Calculated properties

At the HSE06 level, antisite Hf on the Na sublattice (Hf_Na) in Na5Hf2F13 (sodium hafnium fluoride) (C2/m) (site 2a at 0 0 0) shows a transition level above valence band (+3/+2) of 5.82 eV, a transition level below conduction band (+3/+2) of 3.20 eV, a transition level above valence band (+2/+1) of 6.69 eV, a transition level below conduction band (+2/+1) of 2.33 eV, a transition level above valence band (+1/0) of 7.27 eV and a transition level below conduction band (+1/0) of 1.75 eV.

At the r2SCAN+rVV10 with HSE06 band edges level, the orthorhombic SrHfO3 (101)/t-HfO2 (001) heterointerface shows a valence offset (film less substrate) of 1.36 eV and a conduction offset (film less substrate) of 0.797 eV.

According to r2SCAN, LiPd2AgH2 (lithium palladium silver hydride) (Cmmm) has a volume of 11 Å³/atom.

At the HSEsol level, Cu1 I1 Se4 Sn4 (P3m1) shows a calculated band gap of 0.6 eV.

According to r2SCAN+rVV10 with HSE06 band edges, C2/c LiTa3O8(010) on R-3c Al2O3(01-12) has a valence offset (film less substrate) of -0.832 eV and a conduction offset (film less substrate) of -4.12 eV.

At the r2SCAN+U level, Cs2 Hf1 In1 O12 V3 (P2_13) (temperature: 300) shows a lattice thermal conductivity along c at 300 K by the Boltzmann equation in r2SCAN+U of 1.07 W/(m K).

At the r2SCAN+rVV10 level, Sr2OIBr (C2/m) shows an electrons per atom (filled shells, O 2p) of 5.4, a band centre from the valence band top (filled shells, O 2p) of -0.38 eV, an electrons per atom (filled shells, I 5p) of 5.7, a band centre from the valence band top (filled shells, I 5p) of -1.62 eV, an electrons per atom (filled shells, Br 4p) of 5.7 and a band centre from the valence band top (filled shells, Br 4p) of -2.20 eV.

According to HSE06, the (010) face of lanthanum dicyanamide (LaC6N9) (Cmcm) (terminated by N over 2 C, from the bulk band edges) has a surface electron affinity of 2.7 eV.

According to r2SCAN+rVV10, Br5 Cl1 Pu1 (Cm) has a mean Bader charge (Pu) of 2.08 e, a mean Bader charge (Br) of -0.29 e and a mean Bader charge (Cl) of -0.64 e.

According to r2SCAN, C2 Hf2 N2 Sc1 Zr1 (R-3m) has a density of 9.31 g/cm³, an energy above competing phases of 7 meV/atom, a cohesive energy of 7.53 eV/atom and a states at Fermi level of 0.13 per eV per atom.

According to HSE06+SOC, O1 S1 Sb2 Se1 (C2/m) has a undoped Seebeck coefficient (900 K) of -538 μV/K.

At the HSE06 level, K2NiF4-type rubidium tetrafluorozincate shows a volume of 17 Å³/atom.

At the r2SCAN level, intermetallic ScZrTi2Bi2 (I4mm) shows a calculated band gap of 0.0 eV.

According to r2SCAN+rVV10, Y4InTe2 (yttrium indium telluride) (Cmcm) has a mean interband ε2 from 800 to 2500 nm of 21.

According to r2SCAN with HSE06 band edges, F on O's site in Sr6ZrO8 (Fm-3m) (site 24e at 0.21 0 0, in the growth that favours it most) (remark: further charges may be stable) has a formation energy with Fermi level in mid gap of -1.11 eV.

According to r2SCAN+U+rVV10, KTl2TiBr6 (potassium thallium titanium bromide) (P-1) has an electrons per atom (filled shells, K 3p) of 6.0, a band centre from the valence band top (filled shells, K 3p) of -13.11 eV, an electrons per atom (filled shells, Tl 6s) of 2.0, a band centre from the valence band top (filled shells, Tl 6s) of -4.23 eV, an electrons per atom (filled shells, Tl 6p) of 0.8 and an electrons per atom (filled shells, Ti 3d) of 2.4.

According to r2SCAN+rVV10, Ta2O5-SiO2 glass (30.5 mol% SiO2, balance Ta2O5) (remark: a learned potential made the glass) has a Cahill-Pohl minimum thermal conductivity at 300 K of 0.73 W/(m K), a Cahill-Pohl minimum thermal conductivity at high temperature of 0.77 W/(m K), a longitudinal speed of sound of 3.88 km/s and a transverse speed of sound of 2.18 km/s.

According to HSE06, Na on Si's site in β-Si3N4 (P63/m) has a zero phonon line (electron capture at charge -2) of 3.36 eV, a relaxation energy (electron capture at charge -2) of 1.18 eV, an emission peak if radiative (electron capture at charge -2) of 2.18 eV and an emission width at 300 K (electron capture at charge -2) of 0.77 eV.

According to r2SCAN, Cs3GdSb2O6 (P-3m1) has a highest phonon frequency of 749 cm-1, a mean phonon frequency of 233 cm-1, a Debye temperature of the mean phonon frequency of 448 K, a widest phonon gap of 235 cm-1, a zero point energy of 43.4 meV/atom and an isochoric specific heat at 298 K of 0.290 J/(g K).

At the r2SCAN with HSE06 band edges level, F substituting for S (F_S) in chalcopyrite copper aluminum disulfide (I-42d) (in the growth that favours it most) (remark: further charges may be stable) shows a formation energy with Fermi level at valence band top (charge +1) of 0.52 eV and a formation energy with Fermi level at valence band top (charge -1) of 4.84 eV.

At the r2SCAN level, BaMgRu2Ge2 (barium magnesium ruthenium germanide) (P4mm) shows a mean Bader basin volume (Ba) of 28.9 Å³, a mean Bader basin volume (Mg) of 12.2 Å³, a mean Bader basin volume (Ru) of 21.2 Å³ and a mean Bader basin volume (Ge) of 24.4 Å³.

According to r2SCAN+rVV10, As1 Bi2 Sb1 Sc4 (P2/m) has a volume of 25 Å³/atom.

According to Boltzmann equation in PET-MAD, on a structure that the potential relaxed and DFT didn't, with Mg's mass set to 65.4, Mg4W3Mo3O16 (magnesium tungsten molybdenum oxide) (P3m1) (temperature: 300, mass of: Mg, mass: 65.4) has a mean lattice thermal conductivity at 300 K by the Boltzmann equation in a learned potential, with one element's mass changed of 12.52 W/(m K), a lattice thermal conductivity in its best direction at 300 K by the Boltzmann equation in a learned potential, with one element's mass changed of 15.50 W/(m K), a lattice thermal conductivity in its worst direction at 300 K by the Boltzmann equation in a learned potential, with one element's mass changed of 6.57 W/(m K), a ratio of the best direction's lattice thermal conductivity to the worst's at 300 K by the Boltzmann equation in a learned potential, with one element's mass changed of 2.36, a mean lattice thermal conductivity with one isotope of each element at 300 K by the Boltzmann equation in a learned potential, with one element's mass changed of 12.92 W/(m K) and a mean width of the phonons, as a share of their frequency, at 300 K by the Boltzmann equation in a learned potential, with one element's mass changed of 0.91 %.

At the r2SCAN+rVV10 level, Ac1 Na1 Se1 Te1 (R3m) shows a net moment of 0.0 μB/atom.